Calculated properties

| Compound | Space group | Theory | Result |
|---|---|---|---|
| In5Ga2Sb3As4 | R3m | PET-OMAD-S (machine-learned potential) | volume of the unit cell (hexagonal axes) 1229 Å³; number of formula units Z 3 |
| orthorhombic intermetallic NbFeRuIr | Pmmm, orthorhombic | r2SCAN | volume of the unit cell 57.40 Å³; number of atoms in the cell 4 |
| CaCoAgP | P4/nmm | r2SCAN | volume of the unit cell 147.3 Å³; number of atoms in the cell 8 |
| trigonal magnesium cadmium sulfide MgCdS2 | P3m1, trigonal | PET-OMat-S (machine-learned potential) | volume of the unit cell 98.46 Å³; number of formula units Z 1 |
| Mg2Pt2SnO6(OH)4 | R-3 | HSEsol | volume of the unit cell (hexagonal axes) 2356 Å³; number of atoms in the cell 171; volume per atom 13.78 Å³ |
| tetragonal barium manganese copper germanide BaMnCu3Ge3 | P4/nmm, tetragonal | r2SCAN+rVV10 | volume of the unit cell (16 atoms) 291.7 Å³; volume per atom 18.23 Å³ |
| orthorhombic ordered Hf0.25Zr0.75S2 | Cmmm, orthorhombic | SevenNet-0 (machine-learned potential) | volume of the unit cell (24 atoms) 490.3 Å³ |
| rhombohedral Sn3Sb2Te6 | R-3m, rhombohedral | r2SCAN+rVV10 | volume of the unit cell (hexagonal axes) 1062 Å³; number of formula units Z 3 |
| tetragonal diplatinum silicide | - | PBEsol | volume of the unit cell (6 atoms) 91.78 Å³ |
| tetragonal silver zinc gallium selenide AgZnGaSe3 | I-42d, tetragonal | r2SCAN | volume of the unit cell 1158 Å³; number of formula units Z 8 |
| orthorhombic PNbO4 | Cmcm, orthorhombic | PBEsol | volume of the unit cell (Z = 4) 385.1 Å³ |
| monoclinic yttrium silver oxide YAgO2 | C2/m, monoclinic | r2SCAN | volume of the unit cell (Z = 2) 131.9 Å³ |